Computed values

Calculations on MgNb2O6 [P21/c] with DFT-r2SCAN yield a unit-cell volume of 207.0 Å³ and a number of atoms in the cell of 18.
With DFT-r2SCAN, we obtain for MgNi2Cu3 [#191] a unit-cell volume of 77.97 Å³ and a number of atoms in the cell of 6.
With MACE-MPA-0 (machine-learned potential), we obtain for Pb2GeSn [P-4m2] a unit-cell volume of 142.2 Å³, a number of formula units Z of 1 and a volume per atom of 35.55 Å³.
With BEEF-vdW, we obtain for CdCN2 [#12] a unit-cell volume (Z = 2) of 111.9 Å³.
Calculations on InSc3O6 [#148] with MACE-MPA-0 (machine-learned potential) yield a unit-cell volume (hexagonal axes) of 738.9 Å³ and a number of formula units Z of 6.
Calculations on K2SeBr6 [#225] with SevenNet-0 (machine-learned potential) yield a unit-cell volume (Z = 4) of 1226 Å³.
Calculations on Zn2Cd2SeS2Te [#8] with PET-OMat-S (machine-learned potential) yield a unit-cell volume of 420.8 Å³ and a number of formula units Z of 2.
With HSE12s, we obtain for A15 V3Ge a unit-cell volume (Z = 2) of 104.4 Å³ and a volume per atom of 13.05 Å³.
Calculations on GdYN2 [#166] with DFT-r2SCAN yield a unit-cell volume (hexagonal axes, 12 atoms) of 180.4 Å³.
With DFT-r2SCAN, we obtain for Ti9Ge [Amm2] a unit-cell volume (20 atoms) of 335.6 Å³.
With DFT-r2SCAN, we obtain for La4SnPbGe4 [#83] a unit-cell volume of 269.2 Å³ and a number of formula units Z of 1.
Calculations on BaRu2GeAs [#107] with DFT-PBEsol yield a unit-cell volume of 202.2 Å³ and a number of formula units Z of 2.
Calculations on CdGaSbS [#160] with DFT-r2SCAN yield a unit-cell volume (hexagonal axes, 12 atoms) of 325.9 Å³ and a volume per atom of 27.16 Å³.
Calculations on ordered CdSe0.5Te0.5 [#123] with PET-OMat-S (machine-learned potential) yield a unit-cell volume of 105.6 Å³, a number of atoms in the cell of 4 and a volume per atom of 26.39 Å³.
Calculations on Cd5OS4 [#119] with DFT-HSE06 yield a unit-cell volume of 465.2 Å³, a number of formula units Z of 2 and a volume per atom of 23.26 Å³.
With DFT-PBE, we obtain for DyNiGe3 [#65] a unit-cell volume (Z = 4) of 364.0 Å³.
With r²SCAN+U, we obtain for MgNiTi(PO4)3 [#161] a unit-cell volume (hexagonal axes, Z = 6) of 1278 Å³ and a volume per atom of 11.83 Å³.
With MACE-MPA-0+D3(BJ) (machine-learned potential), we obtain for 2H-WSSe a unit-cell volume of 116.8 Å³ and a number of formula units Z of 2.
Calculations on SnSi2Ge3 [#156] with PET-OMat-S (machine-learned potential) yield a unit-cell volume (6 atoms) of 147.0 Å³ and a volume per atom of 24.50 Å³.
With r²SCAN+D3(BJ), we obtain for ordered WS0.5Se1.5 [#12] a unit-cell volume (24 atoms) of 478.6 Å³ and a volume per atom of 19.94 Å³.
With DFT-PBE, we obtain for LaSbTe [#62] a unit-cell volume (Z = 4) of 380.6 Å³.
With DFT-PBEsol, we obtain for MgCdHgS3 [#44] a unit-cell volume (Z = 2) of 289.8 Å³ and a volume per atom of 24.15 Å³.
Calculations on HgZn4S5 [#119] with AM05 yield a unit-cell volume of 410.8 Å³, a number of formula units Z of 2 and a volume per atom of 20.54 Å³.
Calculations on NaMg4 [Pbcm] with DFT-r2SCAN yield a unit-cell volume of 2047 Å³, a number of formula units Z of 16 and a volume per atom of 25.59 Å³.